First-principles data

Compound	Space group	Functional	Result
UPu2HfN4	P2/m	r2SCAN	distance to the convex hull 4 meV/atom; cohesive energy per atom 6.39 eV/atom; Fermi-level density of states 0.57 per eV per atom; Sommerfeld constant without mass enhancement 10.80 mJ/(mol K²); D_calc 14.12 g/cm³; formation energy E_f calculated with spin–orbit coupling (SOC) -1.729 eV/atom
hexagonal Al5Ca	P6/mmm	r2SCAN	distance to the convex hull 41 meV/atom; cohesive energy per atom 3.48 eV/atom; Fermi-level density of states 0.36 per eV per atom; Sommerfeld constant without mass enhancement 5.16 mJ/(mol K²); D_calc 2.46 g/cm³
monoclinic Pd2RuY8	C2/m	r2SCAN	distance to the convex hull 51 meV/atom; cohesive energy per atom 4.72 eV/atom; Fermi-level density of states 0.95 per eV per atom; Sommerfeld constant without mass enhancement 24.5 mJ/(mol K²); D_calc 5.93 g/cm³
CoRh3	P-6m2	r2SCAN	distance to the convex hull 42 meV/atom; cohesive energy per atom 5.23 eV/atom; Fermi-level density of states 1.11 per eV per atom; Sommerfeld constant without mass enhancement 10.52 mJ/(mol K²); D_calc 11.56 g/cm³